Simulation summary

formula & space group & theory & result \\
\hline
gamma-CsPbI3 & Pnma & r²SCAN & cell volume (Z = 4) 932.8 Å³ \\
CoMnP & Pnma & PBE & cell volume 135.2 Å³; number of atoms in the cell 12 \\